{"compound": "Nd7S6Cl9", "space_group": "P2/c", "method": "HSE06", "remark": "4f levels left out", "theoretical band gap [eV]": 2.98}
{"compound": "Rb2SeCl4Br2", "space_group": "I4/mmm, #139", "method": "HSE12s", "theoretical band gap [eV]": 2.68}